Simulation summary

ZnCoMo (I4mm) / DFT (r2SCAN) / ε_2 at 3 eV excluding the intraband (Drude) term: 23 / ε_2 at 5 eV excluding the intraband (Drude) term: 11
Ti2HfSe (Cmcm) / DFT (r2SCAN) / ε_2 at 3 eV excluding the intraband (Drude) term: 18 / ε_2 at 5 eV excluding the intraband (Drude) term: 8.4
Ga4Pd6Ca (P-6m2) / DFT (r2SCAN) / ε_2 at 0.5 eV excluding the intraband (Drude) term: 70 / ε_2 at 0.75 eV excluding the intraband (Drude) term: 55 / ε_2 at 1 eV excluding the intraband (Drude) term: 38 / ε_2 at 1.25 eV excluding the intraband (Drude) term: 31 / ε_2 at 1.5 eV excluding the intraband (Drude) term: 24 / ε_2 at 2 eV excluding the intraband (Drude) term: 15
CuNiYLa (Amm2) / DFT (r2SCAN) / ε_2 at 0.5 eV excluding the intraband (Drude) term: 81 / ε_2 at 0.75 eV excluding the intraband (Drude) term: 57 / ε_2 at 1 eV excluding the intraband (Drude) term: 34 / ε_2 at 1.25 eV excluding the intraband (Drude) term: 22 / ε_2 at 1.5 eV excluding the intraband (Drude) term: 20 / ε_2 at 2 eV excluding the intraband (Drude) term: 17
Au3In2 (P-3m1) / DFT (r2SCAN) / ε_2 at 3 eV excluding the intraband (Drude) term: 7.4 / ε_2 at 5 eV excluding the intraband (Drude) term: 3.6
Ru5Nb2ScB2 (Cmmm) / DFT (r2SCAN) / ε_2 at 3 eV excluding the intraband (Drude) term: 30 / ε_2 at 5 eV excluding the intraband (Drude) term: 15
IrTi6N (P-1) / DFT (r2SCAN) / ε_2 at 3 eV excluding the intraband (Drude) term: 17 / ε_2 at 5 eV excluding the intraband (Drude) term: 9.6
Sn4AuIr (P4/mmm) / DFT (r2SCAN) / ε_2 at 3 eV excluding the intraband (Drude) term: 16 / ε_2 at 5 eV excluding the intraband (Drude) term: 9.2
AlAuPd6 (P4/mmm) / DFT (r2SCAN) / ε_2 at 3 eV excluding the intraband (Drude) term: 9.5 / ε_2 at 5 eV excluding the intraband (Drude) term: 5.6
InCuPt (P4/nmm) / DFT (r2SCAN) / ε_2 at 0.5 eV excluding the intraband (Drude) term: 139 / ε_2 at 0.75 eV excluding the intraband (Drude) term: 75 / ε_2 at 1 eV excluding the intraband (Drude) term: 36 / ε_2 at 1.25 eV excluding the intraband (Drude) term: 18 / ε_2 at 1.5 eV excluding the intraband (Drude) term: 11 / ε_2 at 2 eV excluding the intraband (Drude) term: 8.9
Ni4RhAl5 (P4/mmm) / DFT (r2SCAN) / ε_2 at 0.5 eV excluding the intraband (Drude) term: 54 / ε_2 at 0.75 eV excluding the intraband (Drude) term: 19 / ε_2 at 1 eV excluding the intraband (Drude) term: 15 / ε_2 at 1.25 eV excluding the intraband (Drude) term: 14 / ε_2 at 1.5 eV excluding the intraband (Drude) term: 8.6 / ε_2 at 2 eV excluding the intraband (Drude) term: 7.1
Y3NS2 (P-3m1) / DFT (r2SCAN) / ε_2 at 3 eV excluding the intraband (Drude) term: 1.2 / ε_2 at 5 eV excluding the intraband (Drude) term: 5.0